| compound | space group | case | functional | remark | result |
|---|---|---|---|---|---|
| AgCuCl<sub>4</sub> | P-1 | - | r2SCAN+D4 | - | mass per unit volume 3.87 g cm⁻³; E<sub>hull</sub> (compound itself excluded from the hull) 18 meV/atom |
| spinel CuCo<sub>2</sub>S<sub>4</sub> | - | - | DFT-r2SCAN | - | ħω_p (r²SCAN) 2.57 eV; r2SCAN resistivity of a square wire of width 8 nm at 300 K 114.8 μΩ·cm; phonon contribution to the resistivity at 77 K (Ziman formula, r2SCAN meta-GGA) 10.30 μΩ·cm; phonon-limited (1/ρ)(dρ/dT) at T = 300 K 0.397 % per K; electron transport lifetime τ<sub>tr</sub> at 300 K (Drude model, r2SCAN) 7.9 fs; resistivity anisotropy ρ<sub>max</sub>/ρ<sub>min</sub> (r2SCAN) 1 |
| BaBe<sub>2</sub>Sb<sub>2</sub> | P-3m1 | - | DFT-r2SCAN | - | mass per unit volume 5.20 g cm⁻³; E<sub>hull</sub> (compound itself excluded from the hull) 136 meV/atom; cohesion energy 3.35 eV per atom |
| RbAuCl<sub>3</sub> | C2/m | - | r2SCAN, averaged at 300 K | - | average hole effective mass 0.56 m_e |
| Tl<sub>2</sub>Ag<sub>2</sub>SiS<sub>4</sub> | Fddd | - | r2SCAN+rVV10 | - | mass per unit volume 6.14 g cm⁻³; E<sub>hull</sub> (compound itself excluded from the hull) -3 meV/atom; cohesion energy 3.64 eV per atom |
| Sc<sub>3</sub>InAlN<sub>5</sub> | Imm2 | - | vdW-DF | - | m<sub>e</sub>* 0.36 m_e |
| UNi<sub>2</sub>P<sub>2</sub> | I4/mmm | - | DFT-r2SCAN | the crystal is unstable | energy release (−ΔE) for reaction with water ice 1.10 eV per molecule |
| Hg<sub>3</sub>OCl | I2<sub>1</sub>3 | - | DFT-HSE06 | - | theoretical electronic band gap 1.55 eV |
| hexagonal Pd<sub>2</sub>Ge | P-62m | - | DFT-PBE | - | formation enthalpy -0.53 eV per atom |
| D022 NbAl<sub>3</sub> | - | -1% [110] uniaxial strain | PET-MAD-S 1.6 (machine-learned potential) | without LO-TO splitting | highest optical phonon frequency at Γ 366 cm-1 |
| LaBiNi<sub>2</sub>O<sub>6</sub> | P2<sub>1</sub>/m | - | r2SCAN+U | - | mass per unit volume 7.95 g cm⁻³; E<sub>hull</sub> (compound itself excluded from the hull) 39 meV/atom |
| Heusler ScPd<sub>2</sub>Al | Fm-3m | - | DFT-PBEsol | - | elastic modulus C<sub>44</sub> 58.13 GPa; ν<sub>H</sub> 0.368; polycrystalline longitudinal sound velocity 5.180 km/s; polycrystalline transverse sound velocity 2.370 km/s; elastic Debye temperature θ<sub>D</sub> 317.7 K |